Calculated properties

CrPd4Ag [Pmmm, #47] by DFT-r2SCAN => ΔEf -0.10 eV atom⁻¹
VRh4Zn2Ge [P4/mmm, #123] by DFT-r2SCAN => ΔEf -0.52 eV atom⁻¹